formula & space group & case & functional & remark & energy relative to the ferromagnetic start [meV per Ni atom] \\
\hline
Pt7Ni & Fm-3m & (001)-layered antiferromagnetic order & DFT (r2SCAN) & doubtful: it includes the strain energy of another functional's geometry & 74.38 \\